{"compound": "tetragonal ZrTiAg2Si4", "space_group": "No. 99", "method": "r2SCAN", "volume of the unit cell [Å³]": 129.0, "number of atoms in the cell": 8}
{"compound": "hexagonal AgZn2", "space_group": "No. 194", "method": "r2SCAN", "volume of the unit cell [Å³]": 180.1, "number of formula units Z": 4}
{"compound": "Hf4PbGeAs6", "space_group": "I-42m", "method": "LDA", "volume of the unit cell (Z = 2) [Å³]": 453.6}
{"compound": "rhombohedral Rb2Pb(SeO4)2", "space_group": "No. 166", "method": "r2SCAN", "volume of the unit cell (hexagonal axes, 39 atoms) [Å³]": 636.9}
{"compound": "tetragonal Ba2STe", "space_group": "No. 123", "method": "r2SCAN", "volume of the unit cell [Å³]": 155.7, "number of formula units Z": 1}
{"compound": "trigonal BaSc3Al8", "space_group": "No. 156", "method": "r2SCAN", "volume of the unit cell [Å³]": 237.7, "number of formula units Z": 1, "volume per atom [Å³]": 19.81}
{"compound": "tetragonal MoCrB2", "space_group": "No. 109", "method": "LDA", "volume of the unit cell [Å³]": 144.5, "number of formula units Z": 4}
{"compound": "cubic CePtBi", "space_group": "No. 216", "method": "PBEsol", "volume of the unit cell [Å³]": 309.3, "number of atoms in the cell": 12}